[AM05] ReCrB2 (space group Amm2): density of states N(E) averaged over approximately E_F ± 0.2 eV = 0.610 states/eV per atom, ⟨v_F⟩ = 4.272 10⁵ m/s
[r2SCAN meta-GGA] Ag6AuIn (space group P-6m2): atomic volume = 17.8 Å3/atom
[HSE06 hybrid DFT] Cs2Cd2OSe2 (space group C2/m), (010) surface, 10.8 Å film: surface energy = 0.34 J m⁻²
[r²SCANh] tetragonal Zn2SnGeN4 (space group I-4): ΔE_f = -0.20 eV/atom
[HSE06 + spin-orbit coupling] C12H16Br2N2Na2O7S2 (space group C2), electrons (remark: The electrons are so heavy that they may hop rather than move in bands, which the calculation assumes): thermopower at 900 K for a doping level of 1e+18 cm⁻³ = -792 μV/K, thermopower at 900 K for a doping level of 1e+19 cm⁻³ = -594 μV/K, thermopower at 900 K for a doping level of 1e+20 cm⁻³ = -395 μV/K, thermopower at 900 K for a doping level of 1e+21 cm⁻³ = -189 μV/K
[HSE06 hybrid DFT] triclinic SrTi4O8 (space group P-1), (011) surface, outermost layer a half layer of O, subsurface a half layer of O and Ti, from the bulk band edges: E_vac − E_CBM = 4.09 eV
[r²SCAN+rVV10] amorphous Bi2O3-PbO (molar ratio 49.3:50.7) (remark: a learned potential made the glass; the cells have voids): harmonic specific heat at 500 K = 0.238 J/(g K), harmonic specific heat at 600 K = 0.242 J/(g K)
[r2SCAN meta-GGA] monoclinic LaIrIn (space group C2/m): minimum Ir–In interatomic distance = 2.73 Å, minimum La–Ir interatomic distance = 2.74 Å
[HISS] orthorhombic Cd9Li (space group Pmmm): atomic volume = 21.3 Å3/atom
[HSE06 hybrid DFT] rhombohedral HgIn4As4Se (space group R3m), +0.75% shear deformation between [0001] and [1-100]: calculated E_gap = 0.27 eV
[r2SCAN meta-GGA] WCu4Al3 (space group P4/mmm), (110) surface, 7.8 Å film: surface energy = 1.38 J m⁻²
[r2SCAN meta-GGA] orthorhombic Ta3Nb2B6 (space group Cmmm): spectral width of the hyperbolic regime = 0.00 eV, interband ε_2 averaged over 800–2500 nm = 38